Computed values

Ba3Zn4Sn4 in Immm / r²SCAN (remark: metallic, and in good metals electrons carry most of the heat) / B/G: 1.47 / longitudinal acoustic velocity: 3.70 km s⁻¹ / transverse sound velocity: 2.21 km s⁻¹ / Debye velocity: 2.44 km s⁻¹ / Debye temperature: 237 K / minimum lattice thermal conductivity: 0.48 W m-1 K-1
MgIn2F4 in C2/c / r²SCAN / B/G: 2.16 / longitudinal acoustic velocity: 2.84 km s⁻¹ / transverse sound velocity: 1.52 km s⁻¹ / Debye velocity: 1.70 km s⁻¹ / Debye temperature: 198 K / minimum lattice thermal conductivity: 0.50 W m-1 K-1